When zinc selenide (ZnSe) (R3m, No. 160) is calculated with r2SCAN, the electronic permittivity is 6.33, the ionic permittivity is 2.98, the refractive index is 2.52, the birefringence is 0.014, the reflectance below the gap is 0.186 and the electronic polarisability is 6.95 Å³ per formula unit. Experiment gives ZnSe (F-43m) a refractive index of 2.44 (at 2300 nm). Experiment gives ZnSe (zincblende, F-43m) an electronic permittivity of 6.2 (300 K). We ran r2SCAN on Cu2SiS3 (Cmc2_1, No. 36) (at a temperature of 600 K) and found that its lattice thermal conductivity (a) is 2.6 W/(m K), its lattice thermal conductivity (b) is 2.6 W/(m K) and its lattice thermal conductivity (c) is 2.8 W/(m K). We ran r2SCAN on iron silicide (FeSi2) (Cmce, No. 64) and found that its mean on site force constant (Fe) is 304 N/m and its mean on site force constant (Si) is 231 N/m. When YZrSb (I4/mmm) is calculated with r2SCAN+rVV10, the magnetisation is 0.052 T and the spin polarisation at Fermi level is -21 %. When intermetallic Ba4CaZn5 (P4/mmm, No. 123) is calculated with r2SCAN, the resistivity times mean free path along worst axis is 32.5 ×10⁻¹⁶ Ω m². When HfSe2S (P21/m) is calculated with TASK, the calculated band gap is 0.87 eV. When rubidium actinium iodide (RbAc2I7) (Cmmm, No. 65) is calculated with r2SCAN+rVV10, the mean Bader charge (Rb) is 0.92 e, the mean Bader charge (Ac) is 2.05 e and the mean Bader charge (I) is -0.72 e. We ran r2SCAN+U on potassium thallium neptunium oxide (K4TlNp3O12) (Im-3m, No. 229) and found that its sizes of spin moments (with spin-orbit coupling, Np) is 1.02 μB. When conduction-band electrons in iridium tantalum oxide (IrTaO4) (I4_1md, No. 109) is calculated with r2SCAN + SOC (remark: The undoped crystal's own electrons and holes change the coefficient by 10 μV/K or more up to 10¹⁸ per cm³ at 900 K, and the second set's often at heavier doping and lower temperature too. Those values hang on the gap, and on giving electrons and holes the same relaxation time. r2SCAN usually makes a gap too narrow. HSE06 gives these bands a gap of 2.34 eV), the highest power factor over relaxation time (300 K) is 12 ×10¹⁰ W/(m K² s), the highest power factor over relaxation time (600 K) is 31 ×10¹⁰ W/(m K² s) and the highest power factor over relaxation time (900 K) is 42 ×10¹⁰ W/(m K² s). When cesium gold iodide (CsAuI2) (C2/m, No. 12) is calculated with r2SCAN+rVV10 shifted to the HSE06 gap, the refractive index at long wavelengths is 2.00, the electronic permittivity is 4.01, the refractive index at 589 nm is 2.07, the birefringence at long wavelengths is 0.317, the birefringence at 589 nm is 0.360 and the Abbe number is 20. When calcium nickel palladium oxide (CaNiPd3O8) (R-3m, No. 166) (at a temperature of 300 K) is calculated with r2SCAN+U, the frequency below which heat is carried (50%) is 79 cm-1 and the frequency below which heat is carried (90%) is 197 cm-1. When a substitutionally disordered alloy of Rh0.5Co1.5MnAl (Fm-3m, No. 225) is calculated with r2SCAN, the formation energy is -0.46 eV per atom. When intermetallic Ca2Pd4Zn5 (Fmmm, No. 69) is calculated with r2SCAN, the width of hyperbolic range is 0.00 eV and the mean interband ε2 from 800 to 2500 nm is 43. When barium strontium palladium silicide (BaSrPdSi3) (Fmmm, No. 69) is calculated with r2SCAN, the plasma frequency is 2.90 eV, the rms Fermi velocity is 4.36 ×10⁵ m/s, the resistivity times mean free path is 27.5 ×10⁻¹⁶ Ω m², the lowest plasma frequency is 1.63 eV, the highest plasma frequency is 3.50 eV and the resistivity times mean free path along best axis is 19.4 ×10⁻¹⁶ Ω m². When the Si(100)–ScSb interface is calculated with r2SCAN with HSE06 band edges (remark: this method failed its lab check), the electron barrier is 0.07 eV and the hole barrier is 1.04 eV. We ran r2SCAN+rVV10 with HSE06 band edges on a Se-on-Br substitution in Mg2BrCl3 (R-3m, No. 166) (under the most favorable growth conditions for the defect) (remark: further charges may be stable) and found that its formation energy with Fermi level in mid gap is 0.98 eV. We ran a dielectric-dependent hybrid + SOC on a β-Al0.25In0.25Ga1.5O3/β-Ga2O3 heterostructure, (001) orientation, at the in-plane lattice constant of β-Al0.25Ga1.75O3 and found that its electron barrier from the first layer into the second is 0.013 eV, its calculated first layer's gap is 5.082 eV and its calculated second layer's gap is 5.102 eV. We ran SCAN+rVV10 on magnesium selenide (MgSe) (R3m, No. 160) (+1% [1-100] uniaxial strain) and found that its energy relative to the unstrained cell is 0.360 meV/atom and its uniaxial stress, positive in tension is 0.483 GPa. When conduction-band electrons in K2Cu2GeS4 (P2/c, No. 13) is calculated with HSE06 + SOC, the highest power factor over relaxation time (with a coefficient of at least 100 microvolt per K, 300 K) is 2.5 ×10¹⁰ W/(m K² s) and the highest power factor over relaxation time (with a coefficient of at least 100 microvolt per K, 600 K) is 7.1 ×10¹⁰ W/(m K² s). When intermetallic La3Zn2Ga (P4/mmm, No. 123) is calculated with r2SCAN, the mean Bader basin volume (La) is 25.4 Å³, the mean Bader basin volume (Zn) is 27.1 Å³ and the mean Bader basin volume (Ga) is 29.1 Å³. When BaSrScTiO6 (F-43m, No. 216) is calculated with MACE-MPA-0 (machine-learned potential), the volume is 13.5 Å³ per atom. When intermetallic BaMg2Cd3 (P4/mmm, No. 123) is calculated with PBEsol, the elastic constant C33 is 77.32 GPa, the elastic constant C44 is 31.75 GPa, the Poisson's ratio (Hill average) is 0.249, the longitudinal speed of sound in a polycrystal is 3.374 km/s, the transverse speed of sound in a polycrystal is 1.949 km/s and the elastic Debye temperature is 221.0 K. When AlB2-type ThNi2 is calculated with r2SCAN, the formation energy is -0.37 eV per atom. When Zn2As2O7 (C2/m, No. 12) is calculated with r2SCAN, the formation energy is -1.46 eV per atom. We ran PBEsol on RbHS (R3m) (at 3 GPa) and found that its static dielectric constant is 5.8. When Ga on Hf's site next to Sc on Hf's site in HfZrO4 (Pc) (an ordered alloy) is calculated with HSE06 (remark: the host may rearrange around Ga_Hf–Sc_Hf(+1); a lower state of Ga_Hf–Sc_Hf(+1) may be missing), the net spin moment (charge +1) is 1 μB. When Ca3CuNi2(PO4)4 (C2/c) is calculated with r2SCAN+U, the formation energy is -2.59 eV per atom. We ran HSE06 + SOC on conduction-band electrons in barium magnesium fluoride (Ba6Mg7F26) (Immm, No. 71) and found that its highest power factor over relaxation time (300 K) is 2.9 ×10¹⁰ W/(m K² s), its highest power factor over relaxation time (600 K) is 8.0 ×10¹⁰ W/(m K² s) and its highest power factor over relaxation time (900 K) is 14 ×10¹⁰ W/(m K² s). We ran PBEsol on a neutral Ru vacancy (12-fold site) in Ru2Si (C2/m) (36-atom cell, Si-rich) and found that its formation energy is 2.00 eV. We ran HSE06 on the (0001) facet of 1T-TiS2 (P-3m1, No. 164) (S termination above Ti, from the bulk band edges) and found that its surface ionization energy is 6.29 eV. When intermetallic VFeRh2 (P4/mmm, No. 123) is calculated with r2SCAN, the field gradient Vzz (Rh) is -5.00 ×10²¹ V/m² and the field gradient's asymmetry (Rh) is 0.81. When intermetallic Er4YAl15 (R-3m, No. 166) is calculated with r2SCAN, the field gradient Vzz (Y) is 3.81 ×10²¹ V/m² and the field gradient's asymmetry (Y) is 0.00.